Calculated properties

Within DFT (r2SCAN), Ti5H (No. 65) is found to have a density of 4.49 g/cm³, an energy above competing phases of 78 meV/atom, a cohesive energy of 4.35 eV/atom and a states at Fermi level of 1.13 per eV per atom.